First-principles data

monoclinic Zr<sub>2</sub>TeO<sub>6</sub> [P2<sub>1</sub>/c, #14] by DD-RSH-CAM with spin-orbit coupling => calculated DD-RSH-CAM E<sub>g</sub>(min. direct) − E<sub>g</sub>(fundamental) 0.20 eV
RhI3 [C2/m] by DD-RSH-CAM with spin-orbit coupling => calculated DD-RSH-CAM E<sub>g</sub>(min. direct) − E<sub>g</sub>(fundamental) 0.07 eV
Rb2MgZn2Si2H10 [P-1] by DD-RSH-CAM with spin-orbit coupling => calculated DD-RSH-CAM E<sub>g</sub>(min. direct) − E<sub>g</sub>(fundamental) 0.21 eV
orthorhombic MgSiO<sub>3</sub> [Fddd, #70] by DD-RSH-CAM => calculated DD-RSH-CAM E<sub>g</sub>(min. direct) − E<sub>g</sub>(fundamental) 0.00 eV
monoclinic Sn<sub>2</sub>(BF<sub>4</sub>)F<sub>3</sub> [P2<sub>1</sub>/c, #14] by DD-RSH-CAM with spin-orbit coupling => calculated DD-RSH-CAM E<sub>g</sub>(min. direct) − E<sub>g</sub>(fundamental) 0.06 eV
trigonal magnesium telluride (MgTe) [P-3m1, #164] by DD-RSH-CAM with spin-orbit coupling => calculated DD-RSH-CAM E<sub>g</sub>(min. direct) − E<sub>g</sub>(fundamental) 0.00 eV
monoclinic gallium selenide (Ga<sub>2</sub>Se<sub>5</sub>) [C2/m, #12] by DD-RSH-CAM with spin-orbit coupling => calculated DD-RSH-CAM E<sub>g</sub>(min. direct) − E<sub>g</sub>(fundamental) 0.37 eV